- Cd2SnSiP4 (I-4): HSE06 hybrid DFT net magnetisation 0.00 μB per formula unit
- YScAl2O6 (P-3m1): r2SCAN meta-GGA net magnetisation 0.00 μB per formula unit
- EuCr<sub>2</sub>F<sub>12</sub> (P-1, #2): r2SCAN+U+rVV10 net magnetisation 9.0 μB per formula unit
- Eu<sub>3</sub>STe<sub>2</sub> (P-3m1, #164): HSE06 hybrid DFT (remark: another spin order may be lower) net magnetisation 21.0 μB per formula unit
- CrAlB<sub>4</sub> (P6/mmm, #191): r2SCAN meta-GGA net magnetisation 0.00 μB per formula unit
- HgAl2Ge2O6 (P-31m): HSE06 hybrid DFT net magnetisation 0.00 μB per formula unit
- Sr<sub>3</sub>CuMgP<sub>2</sub>F<sub>3</sub> (P-3m1, #164): r2SCAN meta-GGA net magnetisation 0.00 μB per formula unit
- rodolicoite (iron phosphate): r2SCAN meta-GGA net magnetisation 0.00 μB per formula unit
- Sn<sub>3</sub>PdNi<sub>12</sub> (P4/mmm, #123): DFT (PBEsol) (remark: another spin order may be lower) net magnetisation 1.63 μB per formula unit
- Cs<sub>2</sub>VO<sub>3</sub> (Cmcm, #63): r2SCAN+U+rVV10 (remark: the magnetic order is undecided) net magnetisation 1.00 μB per formula unit
- Cs3Cr2H3F6 (Cm): r2SCAN+rVV10 net magnetisation 0.00 μB per formula unit
- Zr<sub>2</sub>ReTe<sub>6</sub> (C2/m, #12): mBEEF (remark: doubtful; another spin order may be lower) net magnetisation 1.40 μB per formula unit
- LaYCrN<sub>4</sub> (P2<sub>1</sub>, #4): r2SCAN+rVV10 net magnetisation 0.00 μB per formula unit
- Ir<sub>3</sub>MnN (Pm-3m, #221): PW91 (remark: not the ground state) net magnetisation 4.69 μB per formula unit
- NaMgBO<sub>3</sub> (P6<sub>3</sub>/mmc, #194): r2SCAN meta-GGA net magnetisation 0.00 μB per formula unit
- Bi2O3 (P-421c): r2SCAN+rVV10 net magnetisation 0.00 μB per formula unit
- MnCl<sub>3</sub> (manganese(III) chloride) (P3<sub>2</sub>12, #153): HSE06 hybrid DFT (remark: not the ground state) net magnetisation 4.0 μB per formula unit
- AgGa<sub>5</sub>Te<sub>8</sub> (P-42m, #111): r2SCAN+rVV10 net magnetisation 0.00 μB per formula unit
- MgAuAl<sub>2</sub> (Cmcm, #63): DFT (PBEsol) net magnetisation 0.00 μB per formula unit
- VPt3 (Pm-3m): SCAN net magnetisation 1.57 μB per formula unit
- K1 S8 Ti5 (C2/m): r2SCAN meta-GGA net magnetisation 0.00 μB per formula unit
- MgSc<sub>5</sub>O<sub>8</sub> (F-43m, #216): r2SCAN meta-GGA net magnetisation 0.00 μB per formula unit
- BaYCr<sub>2</sub>O<sub>6</sub> (P-1, #2): r2SCAN meta-GGA (remark: another spin order may be lower) net magnetisation 5.0 μB per formula unit
- La2ZrO5 (Pnma): r2SCAN+rVV10 net magnetisation 0.00 μB per formula unit